SrAu2SiTe4 in I222; r2SCAN+rVV10; electrons per atom (filled shells, Au 5d): 9.7; band centre from the valence band top (filled shells, Au 5d): -3.90 eV; electrons per atom (filled shells, Si 3p): 2.5; electrons per atom (filled shells, Te 5s): 1.8; band centre from the valence band top (filled shells, Te 5s): -11.69 eV; electrons per atom (filled shells, Te 5p): 4.5
rhombohedral BiScB2O6 in R-3; r2SCAN; bulk over shear modulus: 2.36; longitudinal sound speed: 6.61 km/s; transverse sound speed: 3.44 km/s; mean sound speed: 3.85 km/s; Debye temperature: 509 K; minimum lattice thermal conductivity: 1.5 W/(m K)
triclinic Ga2ZnTe3S in P1, hole transport; r2SCAN + SOC; highest power factor over relaxation time (with a coefficient of at least 100 microvolt per K, 300 K): 5.1 ×10¹⁰ W/(m K² s)
Ti6ON in P-31c; r2SCAN; elastic constant (C11): 247 GPa; elastic constant (C12): 135 GPa; elastic constant (C13): 110 GPa; elastic constant (C33): 289 GPa; elastic constant (C44): 96.6 GPa; elastic constant (C15): -2.8 GPa
cubic MgRu2Sn intermetallic in Fm-3m; r2SCAN; sizes of spin moments (with spin-orbit coupling, Ru): 0.24 μB; net spin moment (with spin-orbit coupling): 0.49 μB per formula unit
monoclinic calcium manganese oxide CaMn16O32 in Pm; r2SCAN+U; nearest neighbours (Mn–O): 1.84 Å; nearest neighbours (Ca–O): 2.40 Å
I41md TaP(001) on Pmn21 Cu2MgSiSe4(010), fit 3; r2SCAN+rVV10; shortest distance across: 2.50 Å
rhombohedral silver copper fluoride Ag6CuF12 in R-3; r2SCAN; nearest neighbours (Cu–F): 1.91 Å; nearest neighbours (Ag–F): 2.16 Å